Computed values

CsRbS (space group P42/mmc, No. 131) was studied in GAM, where its unit cell volume (Z = 2) equals 266.1 Å³ and its volume per atom equals 44.36 Å³.